Simulation summary

At the r2SCAN+U level, In2V2O7 (space group Fd-3m) shows a magnetic moment of 2.00 μB/formula unit.
At the HSE06 hybrid DFT level, MgAgAs-type TiPtGe shows a magnetic moment of 0.00 μB per formula unit.
At the r2SCAN meta-GGA level, Cr4TiC5 (space group R-3m) (remark: another spin order may be lower) shows a magnetic moment of 7.21 μB/formula unit.
At the DFT (PBE) level, FeZr2O5 (space group Cmcm) shows a magnetic moment of 0.00 μB per formula unit.
According to r2SCAN meta-GGA, Ni5Cu2Au2 (space group Immm, no. 71) (remark: another spin order may be lower) has a net magnetic moment of 2.79 μB per formula unit.
At the r2SCAN+rVV10 level, RbWO3 (space group Pm-3m, no. 221) shows a net moment per formula unit of 0.00 μB.
At the r2SCAN meta-GGA level, Cu2HgGeSe2S2 (space group C2, no. 5) shows a magnetic moment of 0.00 μB/formula unit.
At the HSEsol level, RbPb2Br5 (space group Cmmm, no. 65) shows a magnetic moment of 0.00 μB per formula unit.